formula & symmetry & method & DOS at E$_F$ [per eV per atom] \\
\hline
cobalt iron rhodium selenide (Co$_2$FeRhSe$_6$) & R3, #146 & r2SCAN & 0.25 \\
In5Ga4Sn2 & C2/m & r2SCAN & 0.40 \\
Tb$_4$Mg$_3$Co$_2$ intermetallic & P2/m, #10 & r2SCAN & 0.68 \\
titanium niobium phosphide (TiNbP) & Pnma, #62 & r2SCAN & 0.35 \\
Rh2FeSi & I4/mmm & r2SCAN & 0.27 \\
La$_4$P$_2$TeS & P2/m, #10 & r2SCAN+rVV10 & 0.41 \\
IrPtSb4 & P21/c & r2SCAN & 0.58 \\
RhBiSb & P21/c & r2SCAN & 0.30 \\
Co$_8$Rh$_2$Pt intermetallic & C2/m, #12 & r2SCAN & 0.77 \\
La$_4$Zn$_2$In intermetallic & R-3m, #166 & r2SCAN & 0.86 \\
SmCo₃B₂ & No. 191 & r2SCAN & 0.34 \\
FeRhGe2 & Pmc21 & r2SCAN & 0.43 \\
magnesium iridium platinum germanide (Mg$_4$IrPtGe$_2$) & P-6m2, #187 & r2SCAN & 0.16 \\
Ca2Zn3Ga & Fmmm & r2SCAN & 0.52 \\
TiMnPt$_2$ intermetallic & Pmmm, #47 & r2SCAN & 0.65 \\
yttrium antimonide (YSb$_2$) & Cmce, #64 & r2SCAN+rVV10 & 0.24 \\
BaPdPtSn$_2$ intermetallic & I-4m2, #119 & r2SCAN & 0.58 \\
Ni$_9$Ge$_2$As & P4/mmm, #123 & r2SCAN & 0.37 \\
ScHfPt2 & Cmcm & r2SCAN & 0.50 \\
Ca$_2$PdSn intermetallic & Amm2, #38 & r2SCAN & 0.53 \\
Ba$_2$Sr$_2$Ga$_3$ intermetallic & C2/m, #12 & r2SCAN & 0.69 \\
Y$_3$Au$_2$Ga$_3$ intermetallic & Cmcm, #63 & r2SCAN & 0.42 \\
Hf$_6$NbSn$_2$ intermetallic & P-62m, #189 & r2SCAN & 0.50 \\
YMn₂C₂ & No. 70 & r2SCAN & 0.40 \\